Computed values

DFT (r2SCAN) gives CdLa₂BaS₅ (I4/mcm) a density of 4.942 g/cc, a mean NN distance of 2.710 angstrom, a lattice parameter a of 8.033 angstrom, a c-axis lattice parameter of 14.32 angstrom and an average nearest-neighbor distance at the 4-coordinate Cd site of 2.464 angstrom.
r2SCAN+U predicts that MnKCl₃ (P4/mbm) has a B/G of 1.99, a longitudinal wave velocity of 4.66 km/s, a transverse sound velocity of 2.55 km/s, an average sound velocity of 2.85 km/s, a Debye temperature TD of 290 K and a theoretical minimum κL of 0.63 W/(m·K).
DFT (r2SCAN) gives Pd₂MgSc₂ (P4/mbm) an ε″ (interband, 0.5 eV) of 86, an ε″ (interband, 0.75 eV) of 61, an ε″ (interband, 1 eV) of 35, an ε″ (interband, 1.25 eV) of 23, an ε″ (interband, 1.5 eV) of 18 and an ε″ (interband, 2 eV) of 12.
vdW-DF-cx predicts that a neutral missing Si atom in Ni₃PtGeSi₃ (R3) (32 atoms/cell) has a DOS near EF (about ±0.4 eV) of 0.385 states/eV per atom.
r2SCAN+rVV10 gives La₃GeS₂ (P3̄m1) an ε″ (interband, 0.5 eV) of 12, an ε″ (interband, 0.75 eV) of 11, an ε″ (interband, 1 eV) of 11, an ε″ (interband, 1.25 eV) of 11, an ε″ (interband, 1.5 eV) of 7.6 and an ε″ (interband, 2 eV) of 6.2.
DFT (r2SCAN) predicts that Pb3Hg2Se3Te2 (Cm) has an incompressibility of 28 GPa.
r2SCAN+rVV10 gives HfBaTe₃ (Pnma) a heat of formation of -1.39 eV/atom.
DFT (r2SCAN) predicts that the (210) surface of ReO3-type AlF₃ (terminated by half a layer of AlF₂ over F) has a position of filled surface states above the valence band edge of 1.98 eV, an offset of the empty surface band minimum below the bulk CBM of 0.18 eV and a directionally averaged tensile surface stress of 2.1 N/m.